{"formula": "anatase HfO2", "sg": "I41/amd", "xc": "r2SCAN", "magnetic moment [μB per atom]": 0.00}
{"formula": "monoclinic Co5InRhNi", "sg": "Pm", "xc": "HSE06", "magnetic moment [μB per atom]": 1.38}
{"formula": "tetragonal U2PtC2", "sg": "I4/mmm", "xc": "HISS", "magnetic moment [μB per atom]": 0.78}
{"formula": "ScTa3N6", "sg": "F-43m", "xc": "r2SCAN", "magnetic moment [μB per atom]": 0.00}
{"formula": "triclinic KLiNp2Br8", "sg": "P-1", "xc": "r2SCAN+U", "magnetic moment [μB per atom]": 0.67}
{"formula": "rhombohedral ZnGa2As2", "sg": "R3m", "xc": "r2SCAN+rVV10", "magnetic moment [μB per atom]": 0.00}
{"formula": "monoclinic Pu5AgHg2", "sg": "P2/m", "xc": "r2SCAN", "remark": "the magnetic order is undecided", "magnetic moment [μB per atom]": 0.00}
{"formula": "ZrCr6Si6", "sg": "P6/mmm", "xc": "r2SCAN", "magnetic moment [μB per atom]": 0.00}
{"formula": "orthorhombic Ti6Co2Ni", "sg": "Fmmm", "xc": "r2SCAN", "magnetic moment [μB per atom]": 0.17}
{"formula": "monoclinic Na4PdIn3O8", "sg": "C2/m", "xc": "r2SCAN", "magnetic moment [μB per atom]": 0.00}
{"formula": "orthorhombic TmMg2", "sg": "Cmcm", "xc": "r2SCAN", "remark": "4f moments left out; the magnetic order is undecided", "magnetic moment [μB per atom]": 0.11}
{"formula": "orthorhombic bismuth manganite (1 0 0)", "sg": "Pnma", "case": "5.6 Å thick", "xc": "r2SCAN", "magnetic moment [μB per atom]": 0.80}
{"formula": "Na2BeI4", "sg": "I-42m", "xc": "r2SCAN+rVV10", "magnetic moment [μB per atom]": 0.00}
{"formula": "orthorhombic Cs2TlCuBr5", "sg": "Cmc2_1", "xc": "r2SCAN+U+rVV10", "magnetic moment [μB per atom]": 0.00}
{"formula": "Sc3SiSe2", "sg": "C2/c", "xc": "r2SCAN", "magnetic moment [μB per atom]": 0.00}
{"formula": "triclinic CaPd5C3", "sg": "P1", "xc": "r2SCAN", "remark": "the magnetic order is undecided", "magnetic moment [μB per atom]": 0.02}
{"formula": "tetragonal Er2NiH6", "sg": "I4/mmm", "xc": "r2SCAN", "remark": "4f moments left out", "magnetic moment [μB per atom]": 0.00}
{"formula": "monoclinic PtRuO4", "sg": "P2_1/c", "xc": "r2SCAN", "magnetic moment [μB per atom]": 0.00}
{"formula": "Fe5Co6Ge", "sg": "Immm", "xc": "r2SCAN", "magnetic moment [μB per atom]": 2.12}
{"formula": "triclinic In2Cr3F8", "sg": "P-1", "xc": "r2SCAN+U+rVV10", "magnetic moment [μB per atom]": 0.00}
{"formula": "monoclinic Cs3NaLiAl3TiF18", "sg": "Cm", "xc": "r2SCAN", "magnetic moment [μB per atom]": 0.00}
{"formula": "tetragonal YHfGa6", "sg": "P4/mmm", "xc": "rev-vdW-DF2", "magnetic moment [μB per atom]": 0.00}
{"formula": "Ca9Ge3O2", "sg": "P-3m1", "xc": "r2SCAN", "magnetic moment [μB per atom]": 0.00}
{"formula": "B1 ytterbium arsenide", "xc": "r2SCAN", "magnetic moment [μB per atom]": 0.00}